| crystal | space group | functional | remark | result |
|---|---|---|---|---|
| strontium palladium silicide SrPdSi | P2_13, no. 198 | r2SCAN + SOC | The undoped crystal's own electrons and holes change the coefficient by 10 μV/K or more up to 10²¹ per cm³ at 300 K, up to 10²¹ at 600 K and up to 10²¹ at 900 K, and the second set's often at heavier doping and lower temperature too. Those values hang on the overlap, and on giving electrons and holes the same relaxation time. HSE06 gives these bands no gap | n_i(300 K) 1.2e+21 cm^-3; n_i(600 K) 1.2e+21 cm^-3; n_i(900 K) 1.3e+21 cm^-3 |
| indium(I) chloride | Cmcm, no. 63 | HSE06 + SOC | - | n_i(900 K) 1e+16 cm^-3 |
| strontium platinum oxide Sr2Pt3O8 | C2/m, no. 12 | r2SCAN + SOC | The undoped crystal's own electrons and holes change the coefficient by 10 μV/K or more up to 10¹⁸ per cm³ at 900 K, and the second set's often at heavier doping and lower temperature too. Those values hang on the gap, and on giving electrons and holes the same relaxation time. r2SCAN usually makes a gap too narrow. HSE06 gives these bands a gap of 2.90 eV | n_i(900 K) 9.5e+16 cm^-3 |
| calcium copper fluoride CaCu2F8 | I422, no. 97 | r2SCAN + SOC | The undoped crystal's own electrons and holes change the coefficient by 10 μV/K or more up to 10¹⁸ per cm³ at 900 K, and the second set's often at heavier doping and lower temperature too. Those values hang on the gap, and on giving electrons and holes the same relaxation time. r2SCAN usually makes a gap too narrow. HSE06 gives these bands a gap of 3.84 eV; The holes are so heavy that they may hop rather than move in bands, which the calculation assumes | n_i(900 K) 6.8e+16 cm^-3 |
| SrIn2 intermetallic | P6_3/mmc, no. 194 | r2SCAN + SOC | The undoped crystal's own electrons and holes change the coefficient by 10 μV/K or more up to 10²⁰ per cm³ at 300 K, up to 10²⁰ at 600 K and up to 10²⁰ at 900 K, and the second set's often at heavier doping and lower temperature too. Those values, of which some even have their sign reversed, hang on the overlap, and on giving electrons and holes the same relaxation time. r2SCAN can close a real gap. HSE06 gives these bands no gap | n_i(300 K) 1.8e+20 cm^-3; n_i(600 K) 2.2e+20 cm^-3; n_i(900 K) 2.7e+20 cm^-3 |
| LaOSe | Cmce | HSE06 + SOC | - | n_i(900 K) 5.4e+16 cm^-3 |
| silver cadmium aluminum telluride AgCd2AlTe4 | I-42m, no. 121 | HSE06 + SOC | - | n_i(900 K) 8.6e+14 cm^-3 |
| strontium gold nitride Sr2AuN | Cmcm, no. 63 | r2SCAN + SOC | The undoped crystal's own electrons and holes change the coefficient by 10 μV/K or more up to 10²⁰ per cm³ at 300 K, up to 10²⁰ at 600 K and up to 10²¹ at 900 K, and the second set's often at heavier doping and lower temperature too. Those values, of which some even have their sign reversed, hang on the gap, and on giving electrons and holes the same relaxation time. r2SCAN can close a real gap | n_i(300 K) 2.7e+19 cm^-3; n_i(600 K) 1.1e+20 cm^-3; n_i(900 K) 2.3e+20 cm^-3 |
| FeB-type hafnium monosilicide | - | HSE06 + SOC | - | n_i(300 K) 4e+20 cm^-3; n_i(600 K) 4.7e+20 cm^-3; n_i(900 K) 5.8e+20 cm^-3 |
| magnesium mercury tin arsenide MgHgSn2As4 | I-4, no. 82 | r2SCAN + SOC | The undoped crystal's own electrons and holes change the coefficient by 10 μV/K or more up to 10¹⁸ per cm³ at 300 K, up to 10¹⁹ at 600 K and up to 10²⁰ at 900 K, and the second set's often at heavier doping and lower temperature too. Those values, of which some even have their sign reversed, hang on the gap, and on giving electrons and holes the same relaxation time. r2SCAN usually makes a gap too narrow. HSE06 gives these bands a gap of 0.41 eV | n_i(300 K) 1.1e+17 cm^-3; n_i(600 K) 1.1e+18 cm^-3; n_i(900 K) 3.6e+18 cm^-3 |
| lanthanum bismuth oxide LaBiO4 | P2_1/c, no. 14 | r2SCAN + SOC | The undoped crystal's own electrons and holes change the coefficient by 10 μV/K or more up to 10¹⁸ per cm³ at 900 K, and the second set's often at heavier doping and lower temperature too. Those values hang on the gap, and on giving electrons and holes the same relaxation time. r2SCAN usually makes a gap too narrow. HSE06 gives these bands a gap of 2.23 eV | n_i(900 K) 6.5e+16 cm^-3 |
| niobium dioxide | P2_1/c, no. 14 | r2SCAN + SOC | The undoped crystal's own electrons and holes change the coefficient by 10 μV/K or more up to 10¹⁸ per cm³ at 300 K, up to 10²⁰ at 600 K and up to 10²¹ at 900 K, and the second set's often at heavier doping and lower temperature too. Those values, of which some even have their sign reversed, hang on the gap, and on giving electrons and holes the same relaxation time. r2SCAN usually makes a gap too narrow. HSE06 gives these bands a gap of 0.99 eV | n_i(300 K) 2.9e+17 cm^-3; n_i(600 K) 3.1e+19 cm^-3; n_i(900 K) 1.7e+20 cm^-3 |
| tantalum rhodium germanide TaRhGe | Pnma, no. 62 | HSE06 + SOC | - | n_i(300 K) 3.5e+20 cm^-3; n_i(600 K) 4.4e+20 cm^-3; n_i(900 K) 5.9e+20 cm^-3 |
| AgCuS | Cmcm | r2SCAN + SOC | The undoped crystal's own electrons and holes change the coefficient by 10 μV/K or more up to 10¹⁹ per cm³ at 600 K and up to 10²⁰ at 900 K, and the second set's often at heavier doping and lower temperature too. Those values, of which some even have their sign reversed, hang on the gap, and on giving electrons and holes the same relaxation time. r2SCAN usually makes a gap too narrow. HSE06 gives these bands a gap of 1.03 eV | n_i(300 K) 9e+15 cm^-3; n_i(600 K) 1.5e+18 cm^-3; n_i(900 K) 1.1e+19 cm^-3 |
| barium hafnium sulfide Ba4Hf3S10 | I4/mmm, no. 139 | HSE06 + SOC | - | n_i(900 K) 2e+16 cm^-3 |
| γ-PdCl2 | P21/c | r2SCAN + SOC | The undoped crystal's own electrons and holes change the coefficient by 10 μV/K or more up to 10¹⁸ per cm³ at 600 K and up to 10¹⁹ at 900 K, and the second set's often at heavier doping and lower temperature too. Those values, of which some even have their sign reversed, hang on the gap, and on giving electrons and holes the same relaxation time. r2SCAN usually makes a gap too narrow. HSE06 gives these bands a gap of 2.08 eV | n_i(600 K) 7.9e+16 cm^-3; n_i(900 K) 2.4e+18 cm^-3 |
| Ca2GeS3 | Immm, no. 71 | r2SCAN + SOC | - | n_i(900 K) 3.7e+15 cm^-3 |
| SrZn2Sb2 | P-3m1 | HSE06 + SOC | - | n_i(300 K) 2.7e+17 cm^-3; n_i(600 K) 3.3e+18 cm^-3; n_i(900 K) 1e+19 cm^-3 |
| SnAg2BaSeS3 | P1, no. 1 | HSE06 + SOC | - | n_i(600 K) 1.4e+14 cm^-3; n_i(900 K) 1.4e+16 cm^-3 |
| calcium bismuth sulfide CaBi4S7 | Cm, no. 8 | r2SCAN + SOC | The undoped crystal's own electrons and holes change the coefficient by 10 μV/K or more up to 10¹⁹ per cm³ at 900 K, and the second set's often at heavier doping and lower temperature too. Those values, of which some even have their sign reversed, hang on the gap, and on giving electrons and holes the same relaxation time. r2SCAN usually makes a gap too narrow. HSE06 gives these bands a gap of 1.00 eV | n_i(600 K) 3.6e+16 cm^-3; n_i(900 K) 9.4e+17 cm^-3 |
| Bi3O2Se3 | I4/mmm | HSE06 + SOC | - | n_i(300 K) 2e+16 cm^-3; n_i(600 K) 2e+18 cm^-3; n_i(900 K) 1.2e+19 cm^-3 |
| molybdenum disulphide | P-6m2, no. 187 | HSE06 + SOC | - | n_i(900 K) 3.1e+15 cm^-3 |
| AgAl3As2Te2 | P-4m2 | HSE06 + SOC | - | n_i(900 K) 1.4e+16 cm^-3 |
| diindium pentatelluride | C2/m, no. 12 | HSE06 + SOC | - | n_i(600 K) 1.5e+15 cm^-3; n_i(900 K) 1.2e+17 cm^-3 |